Computed values

B0.6Si0.4O1.7–single-layer MoS2 interface
functional: r2SCAN meta-GGA
remark: a learned potential made the glass; this method failed its lab check
density of the insulating layer: 1.827 g/cm3
ε_inf (insulator): 2.000

Ta0.9La0.1O1.75N0.44–4H-SiC interface
functional: r2SCAN meta-GGA
remark: a learned potential made the glass
density of the insulating layer: 7.367 g/cm3
ε_inf (insulator): 4.540

Ta0.9Sr0.1O2.35–GaAs interface
functional: r2SCAN meta-GGA
remark: a learned potential made the glass; this method failed its lab check
density of the insulating layer: 6.821 g/cm3
ε_inf (insulator): 3.843

Si0.6Ga0.4O1.8–single-layer MoS2 interface
functional: r2SCAN meta-GGA
remark: a learned potential made the glass; this method failed its lab check
density of the insulating layer: 2.981 g/cm3
ε_inf (insulator): 2.413

Ga0.7Ta0.3O1.54N0.17–SiGe interface
functional: r2SCAN meta-GGA
remark: a learned potential made the glass; this method failed its lab check
density of the insulating layer: 5.856 g/cm3
ε_inf (insulator): 3.719

Lu2Si2O7–4H-SiC interface
functional: r2SCAN meta-GGA
remark: a learned potential made the glass
density of the insulating layer: 5.591 g/cm3
ε_inf (insulator): 2.824

B2O3–single-layer WS2 interface
functional: r2SCAN meta-GGA
remark: a learned potential made the glass; this method failed its lab check
density of the insulating layer: 1.553 g/cm3
ε_inf (insulator): 1.930

amorphous Ta0.8Sc0.2O1.97N0.22 on 4H-SiC
functional: r2SCAN meta-GGA
remark: a learned potential made the glass
density of the insulating layer: 6.747 g/cm3
ε_inf (insulator): 4.336